Computed values

Q: What does SevenNet-0 (machine-learned potential) give for Bi3GaO6 [R3, rhombohedral]?
A: The unit-cell volume (hexagonal axes) is 448.3 Å³, the number of atoms in the cell is 30 and the volume per atom is 14.94 Å³.

Q: What does Stillinger-Weber (force field) give for Cd2SeTe [Pmn21]?
A: The unit cell volume is 245.6 Å³ and the number of atoms in the cell is 8.

Q: What does DFT-r2SCAN give for Ge5PbSi3Zr [Imm2, orthorhombic]?
A: The unit cell volume is 493.5 Å³ and the number of atoms in the cell is 20.

Task: estimate the DFT-PBE result for AlAsGaSb [R3m, rhombohedral].
Answer: unit cell volume (hexagonal axes) 324.3 Å³ and number of atoms in the cell 12

Task: estimate the DFT-r2SCAN result for GeLi2Zn [P63/mmc, hexagonal].
Answer: unit cell volume 129.3 Å³, number of formula units Z 2 and volume per atom 16.16 Å³

Q: What does DFT-PBEsol give for BaSrIrGa [R3m]?
A: The unit cell volume (hexagonal axes, 12 atoms) is 402.5 Å³ and the volume per atom is 33.54 Å³.

Q: What does SevenNet-l3i5 (machine-learned potential) give for AlCu [P4/mmm, tetragonal] (remark: doubtful: it relaxed to a cell whose proportions differ from the given one's by over 8%)?
A: The cell volume V is 26.88 Å³ and the number of atoms in the cell is 2.

Task: estimate the DFT-r2SCAN result for PbSn3 [I-42d, tetragonal].
Answer: unit cell volume 463.4 Å³ and number of formula units Z 4

Q: What does PET-OMAD-S (machine-learned potential) give for SiTi [Cmmm, orthorhombic]?
A: The volume of the conventional unit cell (4 atoms) is 56.36 Å³.

Q: What does DFT-PBEsol give for Al2CuIr [P4/mmm, tetragonal]?
A: The unit cell volume (Z = 1) is 52.52 Å³ and the volume per atom is 13.13 Å³.

Task: estimate the DFT-r2SCAN result for PdTl [P63/mmc, hexagonal].
Answer: unit-cell volume 86.72 Å³ and number of atoms in the cell 4

Task: estimate the DFT-r2SCAN result for ordered HfTe0.75Se0.25 [C2, monoclinic].
Answer: unit-cell volume 358.6 Å³, number of atoms in the cell 16 and volume per atom 22.41 Å³

Task: estimate the PET-OMat-S (machine-learned potential) result for Ca2TiMoO6 [Fm-3m].
Answer: unit cell volume 494.0 Å³ and number of atoms in the cell 40

Task: estimate the PET-OMat-S (machine-learned potential) result for ordered AlAs0.4Sb0.6 [Cm, monoclinic].
Answer: unit cell volume (20 atoms) 547.5 Å³ and volume per atom 27.37 Å³

Q: What does DFT-HSE06 give for wurtz-stannite Ag2HgGeS4 [Pmn21]?
A: The unit-cell volume is 373.9 Å³ and the number of atoms in the cell is 16.

Q: What does DFT-r2SCAN give for N5Sc3Zr2 [Immm, orthorhombic]?
A: The unit-cell volume is 232.4 Å³, the number of atoms in the cell is 20 and the volume per atom is 11.62 Å³.